monoclinic YAu3Ga2 (space group C2/m, no. 12); DFT-r2SCAN; shortest Au–Ga distance: 2.48 Å; shortest Y–Au distance: 3.04 Å; shortest Y–Ga distance: 3.17 Å
orthorhombic Sr2Pb2CuFeO6 (space group Pnc2, no. 30); r²SCAN+U; K_0: 84 GPa
orthorhombic CaIr2Al4 (space group Pnma, no. 62); DFT-r2SCAN; ⟨q_Bader⟩(Ca): 1.33 e; ⟨q_Bader⟩(Ir): -3.99 e; ⟨q_Bader⟩(Al): 1.66 e
tetragonal La2ScAs2 (space group P4/mbm, no. 127); r²SCAN+rVV10; mean Bader basin volume V_Bader of La: 23.4 Å^3; mean Bader basin volume V_Bader of Sc: 20.8 Å^3; mean Bader basin volume V_Bader of As: 30.7 Å^3
tetragonal SrMgAu2 (space group P4/mmm, no. 123); DFT-PBEsol; minimum optical phonon frequency ω_min at the Γ point (imaginary modes negative): 57.67 1/cm
a-SiAlON (33.9 at.% Si, 8.5 at.% Al, 11.5 at.% O and 46.1 at.% N); r²SCAN+rVV10 (remark: a learned potential made the glass); Cahill minimum lattice thermal conductivity at 300 K: 1.5 W m⁻¹ K⁻¹; Cahill minimum lattice thermal conductivity κ_min at high temperature: 2.2 W m⁻¹ K⁻¹; P-wave velocity V_P: 9.31 km s⁻¹; transverse sound velocity: 5.34 km s⁻¹
hexagonal thallous arsenate (space group P63, no. 173), gap: G0W0, wavelength: 365, pitch: 164, height: 292; Meep, on r²SCAN with the gap of G0W0 from r²SCAN; flat-lens zone efficiency at λ = 365 nm: 69 %
orthorhombic NiC6N2H4Br2 (space group Pmc21, no. 26); r²SCAN+rVV10; phonon cutoff frequency: 3221 1/cm; phonon band centre: 901 1/cm; Θ_D from the first moment of the phonon DOS: 1728 K; largest phonon band gap: 853 1/cm; ZPVE: 167.5 meV per atom; specific heat c_v at 298 K: 0.577 J/g·K
tetragonal CoRhIrPt (space group P4mm, no. 99); DFT-r2SCAN; asymmetry parameter η of the Co EFG tensor: 0.00
trigonal RbSrVBr6 (space group P-31c, no. 163); DFT-HSE06; calculated E_g: 2.80 eV
YAlF6 (space group Fm-3m); DFT (LDA); cell volume per atom: 15.1 Å³/atom
Ag5InF8 (space group C2/m); DFT-r2SCAN; shear modulus G: 7.2 GPa; Young's modulus of elasticity: 20.6 GPa; Poisson's ratio: 0.43; crystal density: 6.11 g/cm^3; incompressibility K: 41.1 GPa; universal elastic anisotropy (A_U): 3.5
Ca2NiIrO6 (space group P21/c); r²SCAN+U; energy above the hull (EAH): 0.0 meV per atom; crystal density: 6.25 g/cm^3; E_form (SOC): -2.034 eV/atom
rhombohedral ordered Mg0.75Cd0.25O (space group R-3m, no. 166); MS1; calculated E_g: 2.72 eV
Be5Se4S (space group P-4m2); DFT-HSE06; calculated E_g: 3.17 eV
tetragonal NiGaCrO4 (space group P4122, no. 91); r²SCAN+U shifted to the HSE06 gap; ordinary refractive index at 589 nm: 2.08; refractive index n in the crystallographic c direction at λ = 589 nm: 2.07
tetragonal CaSnSb2 (space group I4/mcm, no. 140); r²SCAN+rVV10; DOS at E_F with SOC: 0.22 per eV per atom
EuBi2S4 (space group Pnma); DFT-r2SCAN; K_0: 58 GPa
cubic MnPd2Pb (space group Fm-3m, no. 225); MACE-MPA-0 (machine-learned potential); Hill shear modulus: 16.19 GPa; Hill-averaged Young's modulus: 46.25 GPa; elastic modulus C11: 109.2 GPa; elastic modulus C12: 105.9 GPa; elastic modulus C44: 46.30 GPa; Poisson's ratio (Hill): 0.428
tetragonal AgCuGa2Se4 (space group I-4, no. 82), Ag vacancy (V_Ag), in the growth environment that most promotes this defect; r²SCAN with HSE06 band edges; formation energy (E_F = E_g/2): -0.10 eV
orthorhombic Sn7C (space group Pmm2, no. 25), under uniaxial strain of +0.75% in the [001] direction; DFT-r2SCAN; cell volume per atom: 29.7 Å³/atom
orthorhombic Co6Ge2B (space group Amm2, no. 38); r²SCAN with spin–orbit coupling; magnetocrystalline anisotropy energy per unit volume: 0.10 MJ/m³; E_MAE: 0.010 meV per magnetic atom
trigonal ordered In0.75Al0.25As (space group P3m1, no. 156), +0.75% biaxial strain parallel to (0001); DFT-HSE06; cell volume per atom: 27.3 Å³/atom
CdHg2BeTe4 (space group I-4); DFT-HSE06; formation enthalpy: -0.39 eV/atom
cubic Ca3GeN (space group Pm-3m, no. 221), neutral Ge-on-N antisite defect (Ge_N), supercell of 35 atoms; DFT-HSE06; electronic density of states near the Fermi level (within about 0.4 eV): 0.488 states/eV per atom
trigonal RbCaNpBr6 (space group P-31c, no. 163); r²SCAN+U; energy above the hull (EAH): 24 meV per atom; crystal density: 3.83 g/cm^3
monoclinic C2H12FN6O3P (space group Cm, no. 8); r²SCAN+rVV10; energy above the hull (EAH): 12 meV per atom; cohesive energy E_c: 4.21 eV/atom; crystal density: 1.53 g/cm^3
rhombohedral Na2Fe3Cl8 (space group R-3, no. 148); r²SCAN+U; calculated smallest direct band-gap energy E_g,dir: 3.30 eV
MoSi2(110) deposited on AlAs(110); r²SCAN+rVV10 (remark: this method failed a lab check: work of separation); work of separation: 1.54 J/m^2
trigonal Na2Hf(PO4)2 (space group P-3, no. 147); DFT-r2SCAN; m*_DOS (electrons): 2.0 m0; conduction band effective density of states N_c at 300 K: 7e+19 cm⁻³; energy separation between the two lowest conduction bands: 0.17 eV; effective mass (holes): 7.3 m0; hole DOS mass m_dh: 18 m0; effective density of states at the valence band edge at 300 K: 1.9e+21 cm⁻³
monoclinic GeAsP (space group P21, no. 4); HSE06 with spin–orbit coupling; undoped electrical conductivity over relaxation time along the best-conducting direction at 900 K: 0.0023 ×10¹⁸ per Ω m s; undoped σ/τ along the second-best conducting axis at 900 K: 0.0016 ×10¹⁸ per Ω m s; relaxation-time-normalized conductivity at 900 K (undoped, third-highest principal value): 0.0014 ×10¹⁸ per Ω m s
Ni2P2O7 (space group P-31m); r²SCAN+U; crystal density: 3.75 g/cm^3; decomposition energy ΔE_d (compound minus competing phases): 27 meV per atom [observed: Ni2P2O7 (β, C2/m): density = 4.1698 g/cm³ (single crystal, 853 K, X-ray density, high-temperature Weissenberg X-ray)]